DFT results

When AlRbAs2O7 (space group P-1) is calculated with r2SCAN meta-GGA, the elastic modulus c45 is -2.7 GPa, the elastic modulus c46 is -0.1 GPa and the elastic modulus c56 is -1.7 GPa.
When MnRbAs (space group P4/nmm) is calculated with r2SCAN+rVV10, the elastic modulus c11 is 74.3 GPa, the elastic modulus c12 is 5.1 GPa, the elastic modulus c13 is 16.5 GPa, the elastic modulus c33 is 36.2 GPa, the elastic modulus c44 is 11.7 GPa and the elastic modulus c66 is 31.0 GPa.